DFT results

| Crystal | Space group | Method | Remark | Result |
|---|---|---|---|---|
| AlIn3N4 | Pm-3m, No. 221 | r²SCAN | - | volume of the conventional unit cell (8 atoms) 94.06 Å³ |
| GaNaSSe | I2_12_12_1, No. 24 | HISS | - | cell volume (16 atoms) 390.1 Å³ |
| CsMnO4Rb2 | I-42m, No. 121 | r2SCAN+U | - | volume of the conventional unit cell 344.5 Å³; number of formula units Z 2 |
| BrI2Lu | P2_1/m, No. 11 | HSE06+D3(BJ) | - | cell volume V (Z = 2) 273.5 Å³ |
| Ti8C3N2 | C2/m | r²SCAN | - | unit-cell volume 312.8 Å³; number of formula units Z 2 |
| Cu7Ga | Fm-3m, No. 225 | vdW-DF3-opt1 | - | unit-cell volume (32 atoms) 373.7 Å³ |
| Mo3NbSSe7 | P3m1, No. 156 | rVV10 | - | unit cell volume (12 atoms) 256.1 Å³; volume per atom 21.34 Å³ |
| magnesium aluminium oxide spinel | - | r²SCAN | - | conventional cell volume 527.1 Å³; number of formula units Z 8 |
| TiRh6Ge | P4/mmm | r²SCAN | - | cell volume (8 atoms) 111.0 Å³; volume per atom 13.88 Å³ |
| Ga3LuO6 | Cm, No. 8 | GGA-PBEsol | doubtful: it relaxed to a cell whose proportions differ from the given one's by over 8% | unit cell volume 241.3 Å³; number of atoms in the cell 20 |
| HfRh3Ti2 | P4/mmm, No. 123 | HSE | - | cell volume (6 atoms) 92.73 Å³ |
| Mo2NbTa | P4/mmm, No. 123 | GGA-PBEsol | - | unit cell volume 65.19 Å³; number of atoms in the cell 4 |
| half-Heusler yttrium palladium bismuthide | - | GGA-PBE | - | cell volume V 305.1 Å³; number of atoms in the cell 12 |
| CaSe2 | C2/c, No. 15 | LDA | - | cell volume (Z = 4) 286.8 Å³ |
| CoTaTiW | F-43m, No. 216 | GGA-PBEsol | - | volume of the conventional unit cell 234.7 Å³; number of atoms in the cell 16 |
| AlAs4Ga2Tl | I-42m, No. 121 | revM06 | - | unit cell volume (16 atoms) 386.5 Å³ |
| Fe3MnPtNi | P4mm | GGA-PBEsol | doubtful | cell volume 69.62 Å³; number of formula units Z 1 |
| CuLa2Si | Fm-3m, No. 225 | BLYP | - | conventional cell volume 426.5 Å³; number of formula units Z 4 |
| Ir2TeZn | P4/nmm, No. 129 | r²SCAN | - | volume of the conventional unit cell 157.4 Å³; number of atoms in the cell 8; volume per atom 19.67 Å³ |
| SiGe3S4 | Cm | rVV10 | - | unit cell volume 386.1 Å³; number of formula units Z 2 |
| CIn2Nb2S2 | R-3m, No. 166 | vdW-DF3-opt2 | - | unit cell volume (hexagonal axes) 397.1 Å³; number of formula units Z 3 |
| AlAsIn2Sb2 | C2/m, No. 12 | GGA-PBE | - | cell volume V (24 atoms) 649.3 Å³; volume per atom 27.05 Å³ |
| AlIrO4 | P-42_1m, No. 113 | r²SCAN | - | unit cell volume (12 atoms) 117.8 Å³ |
| TiC | P63/mmc | GGA-PBE | - | unit-cell volume 48.66 Å³; number of atoms in the cell 4; volume per atom 12.17 Å³ |